Calculated properties

r²SCAN+rVV10 gives tetragonal BaLaSb (I4/mmm) a unit cell volume (Z = 4) of 454.7 Å³ and a volume per atom of 37.89 Å³.
PET-OMat-S (machine-learned potential) predicts that orthorhombic Sn₂GePb (I2₁2₁2₁) has a unit cell volume (Z = 4) of 561.0 Å³.
rev-vdW-DF2 gives cubic LaIr₂ (Fd3̄m) a unit cell volume of 455.5 Å³ and a number of atoms in the cell of 24.
GGA-PBEsol gives hexagonal AcRh (P6₃/mmc) a unit cell volume of 104.4 Å³ and a number of formula units Z of 2.